* L21 Co$_{2}$MnAl(110) covered by cubic Co$_{2}$MnGa(110): r2SCAN+rVV10 interface separation energy 5.10 J m-2, shortest distance across the interface 2.45 Å, junction contact potential -0.0211 eV
* Hf$_{3}$TiIn$_{2}$C$_{2}$ (hafnium titanium indium carbide) (P3m1, no. 156): r²SCAN average volume per atom 17 Å³/atom
* Hg2CdS3 (Cc): r2SCAN+rVV10 D$_{calc}$ 6.64 g/cc, formation energy with respect to competing phases 32 meV per atom, atomization energy per atom 2.40 eV/atom
* BaBeSiO4 (Cm): r²SCAN D$_{calc}$ 4.14 g/cc, formation energy with respect to competing phases 8 meV per atom, atomization energy per atom 6.31 eV/atom
* Y2FeRh2Ir2B4 (Fmmm), 57Fe Mössbauer spectrum: r²SCAN isomeric shift of Fe referred to alpha iron 0.02 mm/s, ΔE$_{Q}$(Fe) -0.45 mm/s, electric field gradient (EFG) V$_{zz}$ at iron nuclei -2.52 ×10²¹ V/m², asymmetry parameter η of the Fe EFG tensor 0.69
* SrPdBr$_{6}$ (strontium palladium bromide) (R$\bar{3}$m, no. 166): GGA-PBEsol stiffness matrix element C11 10.02 GPa, stiffness matrix element C12 6.09 GPa, stiffness matrix element C13 12.78 GPa, stiffness matrix element C33 49.00 GPa, stiffness matrix element C44 15.10 GPa
* intermetallic SrAg$_{6}$Al$_{2}$ (P4/mmm, no. 123): r²SCAN electric field gradient (EFG) V$_{zz}$ at strontium nuclei 0.30 ×10²¹ V/m², asymmetry parameter η of the Sr EFG tensor 0.00, magnitude of the Sr quadrupole coupling constant 2.22 MHz, position of the highest-frequency peak in the strontium NQR spectrum 0.370 MHz, electric field gradient (EFG) V$_{zz}$ at aluminum nuclei -0.28 ×10²¹ V/m², asymmetry parameter η of the Al EFG tensor 0.00
* SiO$_{2}$ (silicon dioxide) (C222$_{1}$, no. 20): r²SCAN formation energy per atom -3.0 eV/atom [experiment: SiO2 (phase not stated): formation enthalpy -911 kJ/mol (298 K, crystalline)]